Hf2TlN (P63/mmc) by r2SCAN+rVV10 -> volume 16.8 Å³ per atom
La2Mn3Cu9As7 (P-6) by r2SCAN -> permittivity at 633 nm (ε1) 12, permittivity at 633 nm (ε2) 25
Eu5Pd2 (C2/c) by r2SCAN -> field gradient Vzz (Pd) 3.88 ×10²¹ V/m², field gradient's asymmetry (Pd) 0.57, quadrupole coupling size (Pd) 61.9 MHz, highest NQR line (Pd) 17.6 MHz
HfZrN2 (P4/mmm) by PBEsol -> volume 11.6 Å³ per atom
Co5Y12Te (Immm, #71) by r2SCAN -> nearest neighbours (Co–Co) 2.16 Å, nearest neighbours (Y–Co) 2.70 Å, nearest neighbours (Y–Te) 3.45 Å
Al7C3N3 (P63mc, #186) by r2SCAN -> rms displacement along one axis at 298 K (Al) 0.061 Å, rms displacement along one axis at 298 K (C) 0.061 Å, rms displacement along one axis at 298 K (N) 0.062 Å
C8H8O4W (Aea2, #41) by r2SCAN+rVV10 -> distance to the next valence band 0.00 eV
InAuCu2 (Pmmn, #59) by r2SCAN -> quadrupole coupling size (In) 23.5 MHz, highest NQR line (In) 3.90 MHz
SnCoS (P21/c, #14), temperature: 600 K by r2SCAN -> cubic forces at classical thermal displacements percent of harmonic 22, four phonon percent of heat carrying phonons scattering 4, tunnelling percent of conductivity 3
Zn2ScY3 (P4/mmm, #123) by r2SCAN -> reflectance (450 nm) 48 %, reflectance (550 nm) 48 %, reflectance (633 nm) 45 %, reflectance (650 nm) 45 %
Ta (Im-3m) by BLYP -> net moment 0.00 μB per atom
InPaO3 (Pm-3m) by r2SCANh -> electronic permittivity 5.88, lowest optical vibration at Γ -55 cm⁻¹, highest vibration at Γ, with the longitudinal shift 631 cm⁻¹